According to DFT (PBEsol), Au₅Pt (space group Cmmm) has a wavenumber of the lowest-lying optical phonon at the Brillouin zone centre (negative if imaginary) of 78.56 1/cm.
At the DFT (r2SCAN) level, the (0001) surface of Nb3VS6 (space group P6322) (ending in half a plane of V over 3 S) shows an electron work function of 3.89 eV.
At the DFT (r2SCAN) level, GaNi₂YSr₂O₇ (space group Ima2) shows a mean local plus induced spin moment per Ni atom of 1.86 μ_B.
According to DFT (r2SCAN), a (100) slab of GaNi₄Zr₄Ge₂As (space group I4̄2m) (NSP calculation) has an electron work function of 3.61 eV.
At the hybrid DFT (HSE06) level, SnCrAgSe₃ (space group Cmcm) shows a calculated energy gap of 0.99 eV.
According to DD-r²SCANH with spin-orbit coupling, Ag₂S (space group Cmcm) has a difference between the lowest direct and fundamental band gaps (E_dir − E_g) in DD-r2SCANH of 0.40 eV.
At the DFT (r2SCAN) level, Ga₅Zn₇ (space group C2/m) shows an elastic constant C44 of 9.9 GPa, an elastic constant C55 of 29.3 GPa, an elastic constant C66 of 12.3 GPa, an elastic constant C15 of 3.4 GPa, an elastic constant C25 of -1.0 GPa and an elastic constant C35 of 1.9 GPa.
At the DFT (r2SCAN) level, K₂SbB₃O₈ (space group P2₁/c) shows an elastic constant C11 of 195 GPa, an elastic constant C12 of 17.7 GPa, an elastic constant C13 of 34.4 GPa, an elastic constant C22 of 111 GPa, an elastic constant C23 of 29.5 GPa and an elastic constant C33 of 88.0 GPa.
According to DFT (r2SCAN), MnRhCuZn (space group I-4m2) has a plasma frequency ω_p of 3.38 eV, an rms band velocity at the Fermi level of 5.72 ×10⁵ m/s, a ρ·λ of 25.1 ×10⁻¹⁶ Ω m², a smallest intraband plasma frequency of 3.22 eV, an ω_p,max of 3.46 eV and a ρλ along the most favorable axis of 24.2 ×10⁻¹⁶ Ω m².
At the r²SCAN+U level, CaVC₂O₆ (space group R3̄) shows a max. phonon frequency of 1553 1/cm, a highest zone-center longitudinal optical phonon frequency of 1553 1/cm, an average phonon frequency of 562 1/cm, a Debye temperature from the mean phonon frequency of 1078 K, a largest frequency gap in the phonon band structure of 316 1/cm and a ZPVE of 104.5 meV atom⁻¹.
According to DFT (PBEsol), Bi₂MgCaRb₂ (space group P4̄m2) has a wavenumber of the lowest-lying optical phonon at the Brillouin zone centre (negative if imaginary) of 51.25 1/cm.
According to DFT (r2SCAN), LaCO₃F (space group P6̄2m) has a hull distance of 0.0 meV atom⁻¹, an E_coh of 6.42 eV/atom and a ρ_calc of 4.84 g/cm3.
At the DFT (r2SCAN) level, CoVTi₂ (space group P4/mmm) shows a nearest-neighbour bond length d(Ti–Co) of 2.61 Å and a nearest-neighbour bond length d(Ti–V) of 2.71 Å.
At the r²SCAN with HSE06 band edges level, the a-HfO₂/largely disordered Be₃Ta interface, with 4.5 interfacial O atoms per nm² (remark: a learned potential made the glass; doubtful) shows a Φ_Bp of 4.37 eV.
According to HSE03, a (110) slab of AuPd₅Mg₄ (space group P4/mmm) (6.8 Å thick layer) (remark: doubtful: it includes the strain energy of another functional's geometry) has an E_surf of 1.08 J m-2.
At the DFT (r2SCAN) level, CsHO (space group Cmc2₁) (-1.5% biaxial strain parallel to (001)) shows a wavenumber of the lowest-lying optical phonon at the Brillouin zone centre (negative if imaginary) of 57.82 1/cm, a mean electronic dielectric constant ε_∞ of 2.795 and a n_avg (long-wavelength limit, mean over directions) of 1.672.
According to DFT (r2SCAN), ZrCaLi₂F₈ (space group I4̄) has a hull distance of 0.0 meV atom⁻¹, an E_coh of 5.34 eV/atom and a ρ_calc of 3.61 g/cm3.
According to r²SCAN with HSE06 band edges, Sn-site Ni in SnMg₂SiP₄ (space group I4̄) has a ZPL of the conduction-band-to-defect transition (initial charge state 0) of 1.50 eV, a relaxation energy for electron capture in charge state 0 of 0.21 eV, an avg. phonon energy (e⁻ capture at q = 0) of 37 meV, a HR factor S, lower limit (e⁻ capture, charge state 0) of 5.8, a classical nonradiative multiphonon (NMP) barrier for electron capture in charge state 0 of 1.92 eV and an emission peak energy for radiative electron capture in charge state 0 of 1.28 eV.
At the DFT (r2SCAN) level, Zn₈TiZr₃ (space group P3m1) shows a nearest-neighbour Zn–Zn distance of 2.51 Å, a nearest-neighbour bond length d(Zr–Zn) of 2.96 Å and a nearest-neighbour bond length d(Ti–Zn) of 3.00 Å.
At the DFT (PBEsol) level, VW₃Si₄ (space group Pmmm) shows a wavenumber of the lowest-lying optical phonon at the Brillouin zone centre (negative if imaginary) of -135.4 1/cm.
According to hybrid DFT (HSE06), the (001) surface of Sc2WO6 (space group P42/mnm) (ending in Sc over 2 O, from the bulk band edges) has a surface ionization potential of 5.37 eV.
At the hybrid DFT (HSE06) level, Sn-site Sb in Sn₂CdCaSe₄ (space group P2/m) (1g site at (0.5, 0, 0.5)) shows a (+1/0) level relative to the valence band maximum of 0.27 eV and a (+1/0) level's depth below the conduction band minimum of 0.00 eV.
At the DFT (PBEsol) level, a (110) slab of PtMoHf₂Si₂ (space group Pmn2₁) (9.7 Å thick layer) shows an electron work function of 4.28 eV.
According to DFT (r2SCAN), RuLuCa₂O₆ (space group P2₁/c) has a shear modulus G of 83.0 GPa, an elastic modulus of 212 GPa, a negative ratio of transverse to axial strain of 0.28, a ρ_calc of 6.04 g/cm3, a K of 159 GPa and a universal elastic anisotropy index of 0.27.